According to DFT-r2SCAN, Ta3VSe6 in P6322 has a shortest V–Se distance of 2.56 Å and a shortest Ta–Se distance of 2.59 Å.
At the DFT-r2SCAN level, Ca5RhAg4 in P4/mmm shows a shortest Ca–Rh distance of 3.00 Å and a shortest Ca–Ag distance of 3.16 Å.
At the r2SCAN+rVV10 level, trigonal KAgCeCl6 in P-31c shows a shortest Ce–Cl distance of 2.64 Å, a shortest Ag–Cl distance of 2.72 Å and a shortest K–Cl distance of 3.07 Å.
According to DFT-r2SCAN, W2RhPt6 in C2/m has a shortest W–Pt distance of 2.71 Å, a shortest Pt–Pt distance of 2.72 Å and a shortest Rh–Pt distance of 2.72 Å.
According to r2SCAN+rVV10, Ba2AuBi3 in Pmm2 has a shortest Au–Bi distance of 2.79 Å, a shortest Bi–Bi distance of 3.13 Å and a shortest Ba–Bi distance of 3.66 Å.
At the r2SCAN+rVV10 level, monoclinic C18H22I2N2O7 in C2 shows a shortest H–O distance of 0.97 Å, a shortest H–N distance of 1.02 Å, a shortest C–H distance of 1.08 Å, a shortest C–O distance of 1.25 Å, a shortest C–C distance of 1.39 Å and a shortest C–I distance of 2.10 Å.
According to r2SCAN+U, orthorhombic Cs2KPuBr5 in Cmc21 has a shortest Pu–Br distance of 3.01 Å, a shortest K–Br distance of 3.09 Å and a shortest Cs–Br distance of 3.51 Å.
According to r2SCAN+U, triclinic NiTiO3 in P1 has a shortest Ti–O distance of 1.76 Å and a shortest Ni–O distance of 1.97 Å.
At the r2SCAN+rVV10 level, triclinic C12H16Cl2N2O in P-1 shows a shortest H–O distance of 0.98 Å, a shortest H–N distance of 1.07 Å, a shortest C–H distance of 1.08 Å, a shortest C–N distance of 1.34 Å, a shortest C–C distance of 1.37 Å and a shortest H–Cl distance of 1.92 Å.
At the DFT-r2SCAN level, orthorhombic Cr2N in Pbcn shows a shortest Cr–N distance of 1.97 Å.
According to DFT-r2SCAN, tetragonal Sc4IrGa3 in P4/mmm has a shortest Sc–Ir distance of 2.80 Å and a shortest Sc–Ga distance of 2.88 Å.
At the DFT-r2SCAN level, rhombohedral LaY2Rh9 in R-3m shows a shortest Rh–Rh distance of 2.63 Å, a shortest Y–Rh distance of 3.01 Å and a shortest La–Rh distance of 3.04 Å.
According to r2SCAN+rVV10, triclinic CsPaH2Br8 in P-1 has a shortest H–Br distance of 1.44 Å, a shortest Pa–Br distance of 2.70 Å and a shortest Cs–Br distance of 3.81 Å.
At the DFT-r2SCAN level, Cr3C2 in Pnma shows a shortest Cr–C distance of 2.01 Å.
According to DFT-r2SCAN, trigonal Ba2Ag12Sb7 in P-3 has a shortest Ag–Sb distance of 2.82 Å and a shortest Ba–Sb distance of 3.51 Å.
According to r2SCAN+U, triclinic CrTi3Sb2(PO4)6 in P1 has a shortest P–O distance of 1.49 Å, a shortest Cr–O distance of 1.88 Å, a shortest Ti–O distance of 1.90 Å and a shortest Sb–O distance of 2.06 Å.
At the r2SCAN+rVV10 level, rhombohedral Rb4NaPa3Te8 in R-3m shows a shortest Pa–Te distance of 3.12 Å, a shortest Na–Te distance of 3.22 Å and a shortest Rb–Te distance of 3.58 Å.
At the r2SCAN+U level, orthorhombic Ba4CoTa10O30 in Imm2 shows a shortest Ta–O distance of 1.90 Å, a shortest Co–O distance of 2.17 Å and a shortest Ba–O distance of 2.67 Å.
According to r2SCAN+U, monoclinic BaZnFeF7 in P21/c has a shortest Fe–F distance of 1.89 Å, a shortest Zn–F distance of 1.91 Å and a shortest Ba–F distance of 2.62 Å.
At the DFT-r2SCAN level, Ca14Si19 in R-3c shows a shortest Si–Si distance of 2.34 Å and a shortest Ca–Si distance of 2.90 Å.
At the r2SCAN+U level, CsSrPuBr6 in P-31c shows a shortest Pu–Br distance of 2.89 Å, a shortest Sr–Br distance of 3.05 Å and a shortest Cs–Br distance of 3.65 Å.
According to DFT-r2SCAN, orthorhombic PdPtAu14 in Amm2 has a shortest Au–Au distance of 2.84 Å, a shortest Pd–Au distance of 2.85 Å and a shortest Pt–Au distance of 2.85 Å.
At the DFT-r2SCAN level, orthorhombic TiW2 in Fmmm shows a shortest W–W distance of 2.72 Å and a shortest Ti–Ti distance of 2.75 Å.
According to r2SCAN+rVV10, monoclinic Nd2HoIn3Te6 in C2/m has a shortest Ho–Te distance of 3.08 Å, a shortest Nd–Te distance of 3.16 Å and a shortest In–Te distance of 3.35 Å.
At the DFT-r2SCAN level, tetragonal Y5Pd4In in P4/mmm shows a shortest Y–Pd distance of 3.01 Å and a shortest Y–In distance of 3.27 Å.
According to DFT-r2SCAN, hexagonal CrPdAs in P-62m has a shortest Cr–As distance of 2.44 Å and a shortest Pd–As distance of 2.55 Å.
At the r2SCAN+rVV10 level, monoclinic RbTlSiSe2S in C2/m shows a shortest Si–S distance of 2.19 Å, a shortest Si–Se distance of 2.22 Å, a shortest Tl–Se distance of 3.03 Å and a shortest Rb–Se distance of 3.45 Å.
According to r2SCAN+rVV10, CsRbNa2I4 in P2/m has a shortest Na–I distance of 3.24 Å, a shortest Rb–I distance of 3.65 Å and a shortest Cs–I distance of 3.72 Å.
According to r2SCAN+U, cubic Cu4MnCl6F in F-43m has a shortest Cu–F distance of 2.14 Å, a shortest Cu–Cl distance of 2.27 Å and a shortest Mn–Cl distance of 2.50 Å.
At the r2SCAN+rVV10 level, orthorhombic I in Immm shows a shortest I–I distance of 2.94 Å.
At the DFT-r2SCAN level, orthorhombic La3Ni2Cu2Ge2Si2 in Immm shows a shortest Ni–Si distance of 2.31 Å, a shortest Ni–Ge distance of 2.37 Å, a shortest Cu–Si distance of 2.46 Å, a shortest La–Cu distance of 3.14 Å and a shortest La–Ni distance of 3.21 Å.
According to DFT-r2SCAN, La7Os4C9 in C2/m has a shortest C–C distance of 1.32 Å, a shortest Os–C distance of 1.92 Å and a shortest La–C distance of 2.64 Å.